Calculated properties

Compound, Space group, Theory, Result
ScTiCo4, F-43m, DFT (r2SCAN), hull distance 41 meV per atom; cohesive energy (E_coh) 4.84 eV/atom; DOS at EF 0.88 per eV per atom; γ_band 12.42 mJ/(mol K²); ρ_calc 6.97 g/cc
AmLa2, R-3m, DFT (r2SCAN), hull distance 23 meV per atom; cohesive energy (E_coh) 3.41 eV/atom; DOS at EF 0.95 per eV per atom; γ_band 6.75 mJ/(mol K²); ρ_calc 7.80 g/cc; formation enthalpy with spin-orbit coupling -0.026 eV/atom